{"formula": "SnBa8Ge3P8", "sg": "P1", "xc": "r2SCAN", "volume of the unit cell [Å³]": 609.4, "number of formula units Z": 1}
{"formula": "GaAl4B7N12", "sg": "P3m1", "xc": "PET-OMat-S (machine-learned potential)", "unit cell volume [Å³]": 191.1, "number of formula units Z": 1}
{"formula": "ordered Sn0.5Ge0.5", "sg": "I-4m2", "xc": "PET-OMAD-S (machine-learned potential)", "unit cell volume (12 atoms) [Å³]": 342.3, "volume per atom [Å³]": 28.53}
{"formula": "ZnMgSi2As4", "sg": "I-4", "xc": "r2SCAN", "cell volume V [Å³]": 359.2, "number of atoms in the cell": 16, "volume per atom [Å³]": 22.45}
{"formula": "L12 InMg3", "xc": "revPBE", "unit cell volume [Å³]": 93.40, "number of atoms in the cell": 4, "volume per atom [Å³]": 23.35}
{"formula": "cubic perovskite RuBaO3", "xc": "vdW-DF-C09", "remark": "doubtful", "unit cell volume (5 atoms) [Å³]": 63.66}
{"formula": "Na2CuHgBr6 (sodium copper mercury bromide)", "sg": "P1", "xc": "r²SCAN+rVV10", "unit cell volume [Å³]": 279.7, "number of formula units Z": 1}
{"formula": "LiI (lithium iodide)", "sg": "Fm-3m", "xc": "PBE+SOC", "cell volume V (8 atoms) [Å³]": 218.9, "volume per atom [Å³]": 27.36}